At the r²SCAN level, Lu2Ir2O7 (lutetium iridium oxide) (Fd-3m) shows a calculated whole band gap of the insulating spin of 2.60 eV.

According to r²SCAN, CaScOsO6 (calcium scandium osmium oxide) (P-31c) has a calculated whole band gap of the insulating spin of 1.99 eV.

At the r²SCAN level, Ba4Sc3UO12 (Im-3m) shows a calculated whole band gap of the insulating spin of 1.88 eV.

According to r²SCAN, Sr2ZrIrO6 (strontium zirconium iridium oxide) (P21/c) has a calculated whole band gap of the insulating spin of 2.58 eV.